| Compound | Space group | Case | Theory | Remark | Substitutional energy [eV] |
|---|---|---|---|---|---|
| cubic LaRhSi | P213 | Ga on the Si site (Ga(Si)), 1 out of 8 | vdW-DF2 | doubtful: it includes the strain energy of another functional's geometry | 0.55 |
| tetragonal AlPt4Sc2Si3 | P-4m2 | In on the Si site (In(Si)) (8-fold site), 1 out of 12 | GGA-PBEsol | - | 1.07 |
| NbCuAl2 | P4/mmm | Pd substituting for Cu, 1 in 8 | optB88-vdW | doubtful: it includes the strain energy of another functional's geometry | -0.76 |
| monoclinic Hg6SSe5 | C2 | Sb on the Se site (Sb(Se)) (site 2 of 3), 1 out of 15 | PET-OMat-S+D3(BJ) (machine-learned potential) | - | 1.04 |